Calculated properties

Task: estimate the LDA (VWN) result for ZrTiAs2Se2 (C2/m) (remark: doubtful: it includes the strain energy of another functional's geometry).
Answer: ΔE vs. Imm2 order 0.842 meV/atom